Crystal, Symmetry, Method, "Constant-volume heat capacity (Cv, 50 K) [J/(mol K)]", "Constant-volume heat capacity (Cv, 100 K) [J/(mol K)]", "Constant-volume heat capacity (Cv, 200 K) [J/(mol K)]", "Constant-volume heat capacity (Cv, 298 K) [J/(mol K)]", "Constant-volume heat capacity (Cv, 600 K) [J/(mol K)]", "Constant-volume heat capacity (Cv, 1000 K) [J/(mol K)]", measured
RbTaWO6, Ima2, r2SCAN, 45.9, 85.5, 141.3, 171.9, 207.0, 217.8, -
Ba4Co3NbO12, P1, r2SCAN+U, 70, 170, 316, 392, 466, 486, -
monoclinic K2Co(HPO3)2·2H2O, #12, r2SCAN+U, 65, 144, 224, 276, 361, 408, -
orthorhombic potassium metastannate (K2SnO3), #62, r2SCAN, 34.8, 73.2, 109.2, 126.0, 142.8, 147.0, -
monoclinic Y3BiO3, #12, r2SCAN, 41.3, 85.4, 132.3, 151.9, 168.0, 172.2, -
δ-rubidium lead triiodide (RbPbI3), -, r2SCAN+rVV10, 95.0, 115.5, 122.5, 123.5, 124.5, 124.5, -
orthorhombic Rb2ZnH4, #62, r2SCAN, 49.7, 70.7, 94.5, 112.0, 143.5, 160.3, -
monoclinic lead orthophosphate (Pb3(PO4)2), #15, r2SCAN, 82, 136, 196, 234, 290, 311, heat capacity = 61.25 cal/(mol K) (298 K)
orthorhombic caesium praseodymium sulfate (CsPr(SO4)2), #52, r2SCAN, 56, 107, 163, 200, 259, 282, -
LaV(PO4)2, C2, r2SCAN+U, 31, 82, 152, 197, 259, 283, -
tetragonal DyBi2O4I, #123, r2SCAN, 56.0, 99.2, 149.6, 172.0, 192.0, 196.8, -
tetragonal CsBrF, #139, r2SCAN+rVV10, 38.1, 58.2, 69.6, 72.3, 74.1, 74.7, -